DFT results

- Al1 In1 S4 Zn1 (space group I-4, no. 82): HSE ε∞ 4.91, real part of the refractive index 2.22, birefringence magnitude 0.013, optical reflectivity at photon energies below Eg 0.143, clamped-ion polarisability 21.5 Å³ per formula unit
- Cd1 Te3 Zn2 (space group Imm2, no. 44): HSEsol ε∞ 7.40, min. optical phonon freq. (Γ point) 45 1/cm, ω_max(Γ) with LO–TO splitting 203 1/cm
- wulfenite (lead(II) molybdate): LDA ε∞ 5.77
- Bi2 Mg1 Te4 (space group R-3m, no. 166): r²SCAN and r²SCAN+rVV10 ε∞ 15.9, lattice contribution to the permittivity ε_latt 32.6, real part of the refractive index 3.99, birefringence magnitude 0.512, optical reflectivity at photon energies below Eg 0.359, clamped-ion polarisability 45.3 Å³ per formula unit
- Cs2 H4 Zn1 (space group Pnma, no. 62): r²SCAN ε∞ 3.06, lattice contribution to the permittivity ε_latt 4.11, real part of the refractive index 1.75, birefringence magnitude 0.003, optical reflectivity at photon energies below Eg 0.074, clamped-ion polarisability 14.6 Å³ per formula unit
- Cr1 F6 In1 Sc1 (space group C2, no. 5): HSE ε∞ 2.43, real part of the refractive index 1.56, birefringence magnitude 0.014, optical reflectivity at photon energies below Eg 0.048, clamped-ion polarisability 12.3 Å³ per formula unit
- Ag2 Nb4 O11 (space group R3c, no. 161): HSE ε∞ 5.45, real part of the refractive index 2.34, birefringence magnitude 0.010, optical reflectivity at photon energies below Eg 0.160, clamped-ion polarisability 29.5 Å³ per formula unit
- ScF3 (scandium trifluoride) (space group Pm-3m, no. 221): revPBE+D3 ε∞ 2.22
- Cl4 Cs2 I2 Pt1 (space group I4/mmm, no. 139): r²SCAN+rVV10 shifted to the HSE06 gap ε∞ 20.1, Δn (long-wavelength limit) 5.127, Δn at 589 nm 1.739, direct absorption onset at α = 1 μm⁻¹ 0.80 eV, computed offset of the absorption onset above the band gap 0.20 eV
- Cu2FeSnS4 (copper iron tin sulfide) (space group I-42m, no. 121): r²SCAN and PBEsol+U ε∞ 11.7, lattice contribution to the permittivity ε_latt 1.67, real part of the refractive index 3.42, birefringence magnitude 0.079, optical reflectivity at photon energies below Eg 0.300, clamped-ion polarisability 29.4 Å³ per formula unit
- Mo2 O9 Zn3 (space group P2_1/m, no. 11): HSE ε∞ 3.25, real part of the refractive index 1.80, birefringence magnitude 0.039, optical reflectivity at photon energies below Eg 0.082, clamped-ion polarisability 20.9 Å³ per formula unit
- Bi1 O8 Sc1 V2 (space group P-3m1, no. 164): HSE ε∞ 4.06, real part of the refractive index 2.01, birefringence magnitude 0.142, optical reflectivity at photon energies below Eg 0.113, clamped-ion polarisability 21.3 Å³ per formula unit